Calculated properties

Compound	Symmetry	System	Method	Remark	Electronic heat capacity coefficient γ [mJ/(mol K²)]
tetragonal Ir1 Mo1	P4/mmm	-	PBEsol+DMFT	-	2.596
tetragonal Co2 Hf1 Si2	I4/mmm	-	PBEsol+DMFT	-	7.610
TaZrTi2O8	P422	-	PBEsol+DMFT	doubtful: the run may have ended in a false, metastable or unconverged electronic or spin state	24.60
tetragonal Mg1 Mn1 Sc2	P4/mmm	-	PBEsol+DMFT	-	17.944
rhombohedral Co1 Pt4	R$\bar{3}$m	-	PBEsol+DMFT	-	61.50
tetragonal Ni2 Pd1 Pt2 Ru1	P4/mmm	under biaxial strain of +2% in the (001) plane, other dimensions fixed	PBEsol+DMFT	-	37.452
monoclinic S8 Sn1 Ti1 V2	P2/m	-	PBEsol+DMFT	-	43.92
orthorhombic Cs2 Fe4 P3 Sb1	Amm2	-	PBEsol+DMFT	-	26.56
Mo2VSe6	C2/m	-	PBEsol+DMFT	-	19.539
Fe3Ge	Pm-3m	-2% uniaxial strain along [111]	PBEsol+DMFT	-	130.84
VSi2C3	P3m1	-	PBEsol+DMFT	-	10.572
tetragonal C2 Hf4 N3 V1	I4mm	-	PBEsol+DMFT	-	11.51